Calculated properties

According to PBE+D3(BJ), a two-dimensional structure of SnGeSe4 [P2/m] (1 monolayer) has a cleavage energy Ecl of 0.38 J/m^2.
According to r2SCAN, AlRu2Y2 [C2/c] has a cell volume per atom of 20.2 Å³ per atom.
At the r2SCAN level, RhRuLi4Si3 [P3m1] shows an ω_max(Γ) without LO-TO splitting of 482 cm-1, a frequency of the lowest-lying optical mode of 154 cm-1 and an RMS phonon frequency of 304 cm-1.
At the HSE06 level, PbSi3O8 [Immm] shows a theoretical band-gap energy of 3.92 eV.
According to r²SCAN+rVV10, from the optical spectrum, BiBaSb2 [P4/mmm] has a ħω_p (Drude) of 6.49 eV.
At the PBEsol level, rutile-type iridium oxide shows a D(E) averaged from about 0.2 eV below to about 0.2 eV above EF of 0.474 states/eV per atom, a Drude plasma energy ħω_p averaged over directions of 3.939 eV, an in-plane Drude plasma frequency of 4.252 eV, an ωp ∥ c of 3.225 eV, a product of resistivity and electron mean free path, averaged over directions of 11.92 10⁻¹⁶ Ω m² and an in-plane ρλ product of 10.66 10⁻¹⁶ Ω m².
According to PBEsol, rock-salt RbCl [Fm-3m] (+3% biaxial strain in the (001) plane) has a static εr of 6.3. In experiments on unstrained RbCl (Fm-3m), the static permittivity is 4.92 (298 K).
According to HSE06, GaAgCs2Br6 [R-3m] has a theoretical band-gap energy of 1.82 eV.
At the PW91 level, Al2GaScN4 [P-42m] ((001) plane strained biaxially by +3.6%) shows a lowest optical-branch frequency at the BZ center (negative for an imaginary mode) of 199.0 cm-1.
According to r²SCAN+rVV10, cesium hydrogen sulfate (CsHSO4) [P21] has a theoretical derivative of the energy gap with respect to ln V of -4.67 eV, a dE_g/dP of 218.8 meV per GPa and a theoretical change in the minimum direct gap per unit volumetric strain of -4.67 eV.
At the PBEsol level, B1 strontium telluride ((110) plane strained biaxially by +2.4%) shows a harmonic average of the effective mass of holes over crystal directions of 0.331 m₀, a shear modulus (VRH average) of 20.45 GPa, an isotropic Young's modulus in the Voigt–Reuss–Hill (VRH) scheme of 50.31 GPa, a strain energy Es of 8.494 meV/atom and an average of the two in-plane principal stresses (tension taken as positive) of 1.542 GPa.
At the HSEsol level, LaRbSe2 [R-3m] shows a theoretical band-gap energy of 2.94 eV.
According to PBE+D3(BJ), a two-dimensional structure of Ga4SeS3 [Cm] (N = 2 layers) has a cleavage energy Ecl of 0.29 J/m^2.
According to r²SCAN, of the electrons alone, at long wavelengths, bismuth triborate (BiB3O6) [C2] has an optical anisotropy Δn of 0.171 and a real part of the refractive index of 1.962. As measured, it has a refractive index of 1.917 (single crystal, at 1064 nm, greatest principal value, 298 K).
According to r2SCAN, W2NaO6F [Cc] (remark: without LO-TO splitting) has a highest optical phonon frequency at Γ of 1011 cm-1.
At the HSE06 without dispersion (on r²SCAN+rVV10's structures) level, 1T-Sc2CCl2 [P-3m1] (scheme: MBD-FI, parts: layers) shows a HSE06 exfoliation energy without dispersion correction of -2.9 meV/Å^2.
At the r²SCAN+rVV10 level, Ge2ON2 [Cmc21] shows an ω_max(Γ) without LO-TO splitting of 911 cm-1, a phonon frequency ω of the strongest Raman-active mode with 120 < ω < 400 cm⁻¹ of 220 cm-1, an absolute Raman efficiency of the dominant line in the 120–400 cm⁻¹ window of 354.2 10⁻⁹ per cm and steradian, a total Raman scattering efficiency in the 120–400 cm⁻¹ range (excluding LO modes) of 485.7 10⁻⁹ per cm and steradian and an area of the most intense Raman band in the 120–400 cm⁻¹ range as a percentage of the full-spectrum area of 63 %.
According to r2SCAN, magnesium bismuthate (Bi2MgO6) [P42/mnm] has a r2SCAN high-frequency relative permittivity of 6.02.
According to GW (G₀W₀@r²SCAN), Ba2Mg2SnN4 [Ibam] (start: r²SCAN) has a theoretical band-gap energy of 2.91 eV.
According to r2SCAN, Al5FeGd3 [C2/m] has a largest local moment of 7.39 Bohr magnetons, a magnetization of 1.33 T, an absolute DOS spin polarization at EF of 13 % and a lowest energy among non-FM spin configurations, referenced to FM of -45 meV per magnetic atom.
At the PBEsol level, TiAl3-type Ga3Nb shows a theoretical band-gap energy of 0.00 eV.
According to HSE06@PBE, magnesium germanium phosphide (MgGeP2) [I-42d] has a theoretical band-gap energy of 2.05 eV. When MgGeP2 (sphalerite, F-43m) is measured, the band gap is 2.0 eV.
According to PBEsol, Al3Ag [Cmmm] has a B0 of 93 GPa.
At the PBEsol level, hcp yttrium shows a B0 of 42 GPa. In the lab, Y (P63/mmc) shows a bulk modulus of 41 GPa (298 K).
At the a learned potential, quasi-harmonic to first order, on a structure that the potential relaxed and DFT didn't level, Ta6ZrB4C5 [R-3m] shows an orientationally averaged coefficient of linear thermal expansion α at 300 K from a machine-learned interatomic potential of 5.3 ppm/K, a mean linear thermal expansion coefficient from 300 to 1000 K predicted by a machine-learning potential of 6.5 ppm/K, a Grüneisen parameter γ at 300 K (MLIP) of 1.79, a constant-volume temperature derivative of pressure at 300 K from a machine-learned force field of 4.94 MPa/K, an αa(300 K) from a machine-learned interatomic potential of 5.2 ppm/K and an αb (300 K, MLIP) of 5.2 ppm/K.
At the r2SCAN level, hafnium phosphide (HfP) [P63/mmc] shows a volumetric mass density of 9.45 g cm⁻³, an E_compound − E_competing phases of 85 meV/atom, a cohesive energy of 6.23 eV per atom and an electronic density of states at the Fermi level N(EF) of 0.45 per eV per atom. In the lab, HfP (hexagonal, P63/mmc) shows a density of 9.78 g/cm³ (theoretical (X-ray) density).
According to PBE+D3(BJ), a sheet of 2H-NbS2 [P63/mmc] (2 layers) has a D(E) averaged from about 0.2 eV below to about 0.2 eV above EF of 0.851 states/eV per atom.
At the PET-OMAD-S (machine-learned potential) level, Pt2Si3 [P-3m1] shows a cell volume per atom of 15.8 Å³ per atom.
According to r2SCAN, TiHfSrBaO6 [P4mm] has a net spin moment of 0.00 μB per atom.
According to r2SCAN, AlAg2CuLi2 [I4/mmm] has a volumetric mass density of 6.15 g cm⁻³, a cohesive energy of 2.91 eV per atom and an electronic density of states at the Fermi level N(EF) of 0.27 per eV per atom.
According to r2SCAN, InPt2Th2 [P4/mbm] has a B0 of 123 GPa.
According to r²SCAN+rVV10, Pa2CS3 [Ibam] has a cell volume per atom of 19.7 Å³ per atom.